Compound & Symmetry & System & Functional & Remark & Surface energy [J/m²] \\
\hline
Rb$_{2}$LiRhBr$_{6}$ (rubidium lithium rhodium bromide) & P$\bar{3}$m1 & (11$\bar{2}$0)-oriented surface, 10.9 Å thick film & r2SCAN+SOC & doubtful: it includes the strain energy of another functional's geometry & 0.17 \\